Calculated properties

Q: What does r²SCAN+U give for CsFeSnF6 (F-43m)?
A: The magnetic moment is 0.00 μB per formula unit.

Q: What does r2SCAN give for La2Cr4Si3GeC2 (I4mm, #107) (remark: another spin order may be lower)?
A: The total spin moment is 6.86 μB per formula unit.

Q: What does r2SCAN give for Pd4Au3 (R-3m, #166) (remark: the magnetic order is undecided)?
A: The magnetic moment per formula unit is 1.31 μB.

Task: estimate the r2SCAN result for BaCo2Sn2N (I4/mmm, #139).
Answer: total magnetic moment 0.00 μB/formula unit